| Formula | Space group | Theory | Optical reflectivity R at 450 nm [%] | Optical reflectivity R at 550 nm [%] | Optical reflectivity R at 633 nm [%] | Optical reflectivity R at 650 nm [%] |
|---|---|---|---|---|---|---|
| Ca2Pt3Al | #166 | r2SCAN | 51 | 65 | 68 | 68 |